Computed values

Compound  Space group  Theory  Valence-band spin splitting [meV]  Valence-band spin-splitting strength α_v [eV Å]  Conduction band spin-splitting energy [meV]  Linear spin-splitting coefficient of the conduction band [eV Å]
orthorhombic Cs₂InNaP₂  Ibam  r²SCAN+SOC  0.00  0.00  0.00  0.00